Computed values

crystal; space group; functional; states at the Fermi level [per eV per atom]
ScMgIn; P6̄2m; r2SCAN; 0.17
ScMnC₂; P6₃/mmc; r2SCAN; 0.28
Ca₃Ta₃VN₈; R3̄m; r2SCAN; 0.29
LaGeSb; Cmcm; r2SCAN+rVV10; 0.29
PdPt2Zn; P4/mmm; r2SCAN; 0.97
TiTaMoRu; F4̄3m; r2SCAN; 0.87
Pd₄Zn₃Si; I4/mmm; r2SCAN; 0.37
Rh₂Ga₉; Pc; r2SCAN; 0.22
Ag₅Au₂Te₄; C2/m; r2SCAN+rVV10; 0.27
Ni2GaAl2; P-3m1; r2SCAN; 0.25
pyrite-type NiAs₂; -; r2SCAN; 0.22
ScPd4Ag3; I4/mmm; r2SCAN; 0.36